{"formula": "YRhO3", "sg": "Pnma", "xc": "HSE06", "cell volume V [Å³]": 225.6, "number of atoms in the cell": 20}
{"formula": "hexagonal perovskite Ba5Ta4O15", "xc": "r2SCANh", "unit cell volume (Z = 1) [Å³]": 343.2}
{"formula": "rock-salt cerium monotelluride", "xc": "SevenNet-0 (machine-learned potential)", "cell volume [Å³]": 259.0, "number of formula units Z": 4, "volume per atom [Å³]": 32.38}
{"formula": "MnFe", "sg": "P4/mmm", "xc": "PBE+rVV10L", "remark": "doubtful", "unit-cell volume [Å³]": 20.70, "number of atoms in the cell": 2}
{"formula": "C11b niobium disilicide", "xc": "PET-OMat-S (machine-learned potential)", "unit cell volume (6 atoms) [Å³]": 89.28}
{"formula": "PdCuIn2", "sg": "P-6m2, #187", "xc": "r2SCAN", "cell volume [Å³]": 72.01, "number of atoms in the cell": 4}
{"formula": "β-yttrium trialuminide", "sg": "R-3m, #166", "xc": "LDA", "cell volume (hexagonal axes) [Å³]": 664.8, "number of atoms in the cell": 36, "volume per atom [Å³]": 18.47}
{"formula": "Mn2GaAl2Si", "sg": "P4mm, #99", "xc": "PET-OMat-S (machine-learned potential)", "unit cell volume [Å³]": 86.78, "number of formula units Z": 1}